With r2SCAN+SOC, we obtain for CuAgSb (P4/nmm) a unit cell volume of 113.0 Å³ and a number of formula units Z of 2.

With rev-vdW-DF2, we obtain for Pb2Ge2SSe7 (Cm) a unit cell volume of 594.2 Å³ and a number of formula units Z of 2.

With PBEsol, we obtain for NiLa2O2 (I4/mmm) a unit cell volume (10 atoms) of 194.8 Å³.

With PBEsol, we obtain for SnPdAg (Amm2) a unit cell volume (6 atoms) of 107.7 Å³.

Calculations on Zr2Ba3S7 (P4_2/mnm) with vdW-DF-cx yield a unit cell volume of 1255 Å³ and a number of formula units Z of 4.

With PBEsol, we obtain for Ga2CuLiS4 (Fmm2) a unit cell volume of 611.8 Å³ and a number of atoms in the cell of 32.

Calculations on PtMgCe (P-62m) with r²SCAN yield a unit cell volume of 203.7 Å³ and a number of atoms in the cell of 9.

Calculations on CaSrZr2O6 (Amm2) with PBE yield a unit cell volume of 291.2 Å³, a number of formula units Z of 2 and a volume per atom of 14.56 Å³.

With GFN1-xTB (tight binding), we obtain for disilicon carbide (I-4m2) a unit cell volume (12 atoms) of 171.5 Å³.

With MACE-MPA-0 (machine-learned potential), we obtain for Rh3B2 (Imma) a unit cell volume of 232.7 Å³ and a number of formula units Z of 4.

With PET-OMat-S (machine-learned potential), we obtain for ZnCdMn2 (P4/mmm) a unit cell volume (4 atoms) of 62.00 Å³ and a volume per atom of 15.50 Å³.

With r2SCAN+rVV10, we obtain for Ti2AlGe3 (Amm2) a unit cell volume of 188.3 Å³, a number of atoms in the cell of 12 and a volume per atom of 15.69 Å³.